Calculated properties

SiC (#136), -3% strain along [100], no Poisson relaxation by PET-MAD-S 1.6 (machine-learned potential) -> energy relative to the unstrained cell 10.45 meV/atom, uniaxial stress, positive in tension -10.36 GPa
Mn3NiAl4 (#12) by r2SCAN meta-GGA -> density of states within about 0.4 eV of the Fermi level 0.470 states/eV per atom, spin polarisation near the Fermi level -27.36 %, largest spin moment on one atom 3.214 μB, energy relative to the Pmmm order -3.231 meV/atom
YAgCr2O8 (#119), temperature: 300 K by r2SCAN meta-GGA -> median free path (heat carriers) 8.8 nm, median speed (heat carriers) 2.4 km/s, median lifetime (heat carriers) 3.3 ps
CaMnFeGe2 (#119), (100) surface, 3.9 Å thick film by r2SCAN+SOC (remark: doubtful: it includes the strain energy of another functional's geometry) -> surface energy 1.26 J/m2
NaMnSb (#129), -1.5% strain along [100], no Poisson relaxation by DFT-LDA -> net moment 0.00 μB/atom
MnHgS2 (#26) by HSE03 (remark: not the ground state) -> largest spin moment on one atom 4.502 μB
Zn16RuSi15O48 (#1) by r2SCAN meta-GGA -> energy of formation -2.36 eV/atom
TiGeO4 (#47), O-site N (next to 3 Ge), 3.12% N-doped by r2SCAN meta-GGA -> net spin moment of the cell 1 μB, largest spin moment on one atom 0.747 μB
BaTeS3 (#62) by r2SCAN+rVV10 -> mean electron mass 0.95 m_e
PuI4 (#2) by r2SCAN+rVV10 -> hole density of states mass 3.9 m_e, effective density of valence states at 300 K 1.9e+20 per cm³, distance to the next valence band of its spin 0.01 eV
stannite Cu2FeSnS4 by r2SCAN meta-GGA -> vibrational free energy (50 K) 36 meV/atom, vibrational free energy (100 K) 33 meV/atom, vibrational free energy (200 K) 15 meV/atom, vibrational free energy (298 K) -13 meV/atom, vibrational free energy (600 K) -140 meV/atom, vibrational free energy (1000 K) -367 meV/atom
La3Al2Ge2 (#12) by r2SCAN meta-GGA -> energy of formation -0.76 eV/atom
Ru4B (#187) by r2SCAN meta-GGA -> net moment 0.00 μB/atom
Rb2PdTeSe (Imm2) by PET-OMat-S (machine-learned potential) -> lowest optical phonon at the zone centre (negative if imaginary) 46.14 cm⁻¹
Na2SrGeS4 (#161) by r2SCAN meta-GGA -> elastic constant (C11) 53.6 GPa, elastic constant (C12) 19.1 GPa, elastic constant (C13) 19.9 GPa, elastic constant (C33) 68.7 GPa, elastic constant (C44) 18.2 GPa, elastic constant (C14) -2.8 GPa
SrAuGa (#198) by r2SCAN meta-GGA -> energy of formation -0.70 eV/atom